DFT results

[rev-vdW-DF2] GaSr₂Se₄ [P2₁/c, No. 14]: cell volume = 1563 Å³, number of formula units Z = 8